Computed values

Na2AgPdCl6 (P1) was studied in DFT-HSE06, where its maximum magnitude of the atomic-sphere moment μ(Pd) equals 0.53 Bohr magnetons and its maximum magnitude of the atomic-sphere moment μ(Cl) equals 0.13 Bohr magnetons. Electron carriers in monoclinic CaSi7N10 (Pc, no. 7) was studied in HSE06+SOC, where its S at carrier concentration 1e+18 cm⁻³ and T = 600 K equals -507 μV K⁻¹, its S at carrier concentration 1e+19 cm⁻³ and T = 600 K equals -311 μV K⁻¹, its S at carrier concentration 1e+20 cm⁻³ and T = 600 K equals -134 μV K⁻¹ and its S at carrier concentration 1e+21 cm⁻³ and T = 600 K equals -29 μV K⁻¹. Within DFT-r2SCAN, monoclinic NaCrP2S6 (P21/c, no. 14) is found to have an energy above the convex hull of 12 meV atom⁻¹, a cohesive energy (E_coh) of 3.63 eV/atom and a mass per unit volume of 2.38 g/cm^3. tetragonal LaRu2GeSi (I4mm, no. 107) (+2.25% (001) biaxial strain) was studied in DFT-PBEsol, where its average volume per atom equals 18.3 Å^3/atom.